1. TaInTe4 (space group P2/c): HSE volume of the conventional unit cell 377.2 Å³, number of atoms in the cell 12